Calculated properties

- GeV3C3Sn [Amm2]: GGA-PBEsol cell volume V 231.0 Å³, number of atoms in the cell 16
- Cs3Sn2Cl7 [I4/mmm]: r2SCAN+rVV10 cell volume V (Z = 2) 852.0 Å³, volume per atom 35.50 Å³
- Nb5Ni [Cmmm]: GGA-PBEsol cell volume V 195.6 Å³, number of atoms in the cell 12
- Cd2AsPTe6 [Cm]: PBE+D3(BJ) cell volume V 609.7 Å³, number of atoms in the cell 20
- YAsO3 [P21/m]: r2SCAN meta-GGA cell volume V (Z = 2) 125.6 Å³, volume per atom 12.56 Å³
- Sr2NiSi [R3m]: r2SCAN+rVV10 cell volume V (hexagonal axes) 360.2 Å³, number of formula units Z 3
- IrNiCu2 [Cm]: SevenNet-0 (machine-learned potential) cell volume V (8 atoms) 98.91 Å³, volume per atom 12.36 Å³
- La3ONS2 [C2/m]: r2SCAN meta-GGA cell volume V (Z = 4) 647.9 Å³
- ordered In0.6Ga0.4P0.6Sb0.4 [Imm2]: GGA-PBEsol cell volume V (20 atoms) 530.1 Å³
- Na3PrY2Te6 [C2/m]: r2SCAN+rVV10 cell volume V (24 atoms) 764.6 Å³, volume per atom 31.86 Å³
- Nb3Co4Ge4 [Immm]: HSE06 hybrid DFT cell volume V (Z = 2) 298.3 Å³
- Ga3Si2HSe3 [P-3m1]: r2SCAN+rVV10 cell volume V 399.6 Å³, number of atoms in the cell 18, volume per atom 22.20 Å³
- BaS [P6_3/mmc]: GGA-PBEsol cell volume V 124.5 Å³, number of formula units Z 2
- Nb2Rh5Pt5 [C2/m]: r2SCAN meta-GGA cell volume V (24 atoms) 357.2 Å³
- TaRe2S5Se [P3m1]: rVV10 cell volume V (9 atoms) 173.4 Å³
- CoCu [Pmmn]: EAM (force field) cell volume V (Z = 2) 45.86 Å³, volume per atom 11.47 Å³
- LaPdAsF [P4/nmm]: PET-MAD-S 1.6 (machine-learned potential) (remark: doubtful: it relaxed to a cell whose proportions differ from the given one's by over 8%) cell volume V 144.6 Å³, number of atoms in the cell 8
- Ni3Ag2PtCu9 [Cm]: GGA-PBEsol cell volume V (30 atoms) 367.7 Å³, volume per atom 12.26 Å³
- MoPd8 [I4/mmm]: r2SCAN meta-GGA cell volume V (18 atoms) 268.6 Å³
- TaIrZn2 [F-43m]: PET-MAD-S 1.6+D3(BJ) (machine-learned potential) cell volume V 233.4 Å³, number of formula units Z 4, volume per atom 14.59 Å³
- BiNbO4 [P2/c]: optPBE-vdW cell volume V (12 atoms) 163.7 Å³, volume per atom 13.65 Å³
- Ti2N2O [I4/mmm]: SevenNet-l3i5 (machine-learned potential) cell volume V (10 atoms) 143.8 Å³, volume per atom 14.38 Å³
- ordered Sn0.5Si0.5C2P4 [P-43m]: TM cell volume V (14 atoms) 839.3 Å³
- NaLiGa2Se4 [I-4]: r2SCAN+rVV10 cell volume V 395.7 Å³, number of formula units Z 2, volume per atom 24.73 Å³
- Co3NiSi8 [Pmmm]: GFN1-xTB (tight binding) cell volume V (12 atoms) 166.6 Å³
- BaZrN2 [P4/nmm]: r2SCAN meta-GGA cell volume V 146.2 Å³, number of formula units Z 2
- Fe2GaSi [Fm-3m]: r2SCAN meta-GGA cell volume V (16 atoms) 176.5 Å³
- TiTaGeSi3 [C222]: GGA-PBEsol cell volume V (Z = 4) 346.5 Å³
- La3SbSe3 [R3c]: HSEsol cell volume V (hexagonal axes) 1142 Å³, number of formula units Z 6
- CaThSi2O7 [C2]: r2SCAN meta-GGA cell volume V 304.0 Å³, number of formula units Z 2
- PbGd2O2 [I4/mmm]: r2SCAN meta-GGA cell volume V (Z = 2) 213.1 Å³
- CGe5 [P3m1]: PET-OMat-S (machine-learned potential) cell volume V 119.2 Å³, number of atoms in the cell 6